DFT results

r²SCAN+rVV10 predicts that BiTeS (C2/m) has a magnetic moment of 0.00 μB per formula unit.
HSE06+D3 predicts that NiHfS<sub>2</sub>Br<sub>2</sub> (R-3m) has a magnetic moment of 2.00 μB per formula unit.
r²SCAN+rVV10 predicts that Y3GaN2 (P63/mmc) has a magnetic moment of 0.00 μB per formula unit.
DFT-r2SCAN predicts that HfZr<sub>4</sub>C<sub>4</sub> (C2/m) has a magnetic moment of 0.00 μB per formula unit.
r²SCAN+rVV10 gives Rb<sub>2</sub>YNpTe<sub>4</sub> (P2/m) a magnetic moment of 0.00 μB per formula unit.
r²SCAN+rVV10 predicts that CsRuH<sub>2</sub>Cl<sub>8</sub> (C2/m) has a magnetic moment of 0.00 μB per formula unit.
DFT-HSE06 predicts that CsRbSn<sub>2</sub>O<sub>3</sub> (R-3m) has a magnetic moment of 0.00 μB per formula unit.
DFT-r2SCAN predicts that LiNiGa (P-3m1) has a magnetic moment of 0.00 μB per formula unit.
DFT-r2SCAN gives Tm<sub>2</sub>NpO<sub>6</sub> (P4<sub>2</sub>/mnm) (remark: 4f moments left out; the magnetic order is undecided) a magnetic moment of 0.00 μB per formula unit.
DFT-r2SCAN predicts that Ca9C2Sb2Te (P-3m1) has a magnetic moment of 0.00 μB per formula unit.
r²SCAN+rVV10 gives PbGeTe<sub>3</sub> (P-31m) a magnetic moment of 0.00 μB per formula unit.
DFT-HSE06 predicts that SnReS<sub>4</sub> (Imma) (remark: another spin order may be lower) has a magnetic moment of 1.07 μB per formula unit.
DFT-HSE06 predicts that sodium tetratellurite (P-1) has a magnetic moment of 0.00 μB per formula unit.
DFT-r2SCAN predicts that Ra<sub>2</sub>BaIrO<sub>6</sub> (P-1) (remark: the magnetic order is undecided) has a magnetic moment of 0.6 μB per formula unit.
TPSS predicts that NaFeO2 (C2/m) has a magnetic moment of 0.00 μB per formula unit.
DFT (LDA) gives CoPtAl<sub>6</sub> (Cm) (remark: another spin order may be lower) a magnetic moment of 0.80 μB per formula unit.